Computed values

Al2 Co2 Fe1 Hf1 Ir2 in P-4m2 | optB86b-vdW (remark: another spin order may be lower) | magnetic moment 5.46 μB per formula unit
RbNa2BO3 in Pmmn | r2SCAN | magnetic moment 0.00 μB per formula unit
FeCo6Pt in P4/mmm | revPBE (remark: another spin order may be lower) | magnetic moment 12.79 μB per formula unit
Co2 P2 Sc1 in I4/mmm | r2SCAN | magnetic moment 0.00 μB per formula unit
Co4 Pd1 Pt1 in P2/m | HSE06 (remark: another spin order may be lower) | magnetic moment 9.36 μB per formula unit
Co1 Mn1 Pb1 Zr1 in F-43m | r2SCAN (remark: not the ground state; doubtful: the cells may be in different spin or electronic states, so their differences needn't come from the stated change) | magnetic moment 4.54 μB per formula unit
Cu1 Mn2 Na1 P2 in I4mm | r2SCAN | magnetic moment 0.00 μB per formula unit
FeB2 in P6/mmm | LDA+SOC | magnetic moment 0.54 μB per formula unit
As1 Ca1 Co2 P1 in I4mm | LDA | magnetic moment 1.06 μB per formula unit
Ag12 Cs2 Te7 in P-3 | r2SCAN+rVV10 | magnetic moment 0.00 μB per formula unit
Bi1 Cl2 Lu1 O2 in R3m | r2SCAN+rVV10 | magnetic moment 0.00 μB per formula unit
Ba1 Cu1 Rb2 in P-3m1 | LDA | magnetic moment 0.00 μB per formula unit
O7 P2 V1 in P21 | PBEsol+U | magnetic moment 1.0 μB per formula unit
Nb1 O8 Pr2 Sb1 in I-4m2 | r2SCAN (remark: 4f moments left out) | magnetic moment 0.00 μB per formula unit
FePt in P4/nmm | r2SCAN (remark: doubtful: it relaxed to a cell whose proportions differ from the given one's by over 8%) | magnetic moment 3.48 μB per formula unit
Ir2 O7 Si1 in P21 | r2SCAN | magnetic moment 0.00 μB per formula unit
Co1 Cu1 F4 in Immm | HSE06 (remark: another spin order may be lower) | magnetic moment 1.00 μB per formula unit
Br6 K1 Rb2 Y1 in P42/m | r2SCAN+rVV10 | magnetic moment 0.00 μB per formula unit
RbGaSe3 in C2/m | r2SCAN+rVV10 | magnetic moment 0.00 μB per formula unit
Co3 Ge3 Ru1 Si1 in R3 | MGGAC (remark: another spin order may be lower) | magnetic moment 3.00 μB per formula unit
Sc3AgSb2Te2 in R3m | r2SCAN | magnetic moment 0.00 μB per formula unit
Ag2NiF5 in Pbam | r2SCAN+U | magnetic moment 3.00 μB per formula unit
Rb3Mn2GeBr9 in P-3m1 | r2SCAN+U+rVV10 | magnetic moment 0.00 μB per formula unit
K1 P1 Te2 Y2 in P-3m1 | r2SCAN+rVV10 | magnetic moment 0.00 μB per formula unit
Ga1 Nb5 Si2 in I4/mcm | r2SCAN | magnetic moment 0.00 μB per formula unit
Ti5Mn4Fe in P4/mmm | r2SCAN (remark: doubtful) | magnetic moment 3.74 μB per formula unit
Ta4CN in P-3m1 | r2SCAN | magnetic moment 0.00 μB per formula unit
Fe5 Si1 in P4/mmm | HSE06 | magnetic moment 13.74 μB per formula unit
Ag1 Cr2 S4 in C2/m | HSE12 | magnetic moment 5.02 μB per formula unit
Al8 K8 Li31 O32 in P1 | r2SCAN (remark: the magnetic order is undecided) | magnetic moment 1.00 μB per formula unit
RbPd2P2 in P4/mmm | r2SCAN | magnetic moment 0.00 μB per formula unit
Fe1 Mn1 Ni6 in P4/mmm | LDA (VWN) | magnetic moment 9.19 μB per formula unit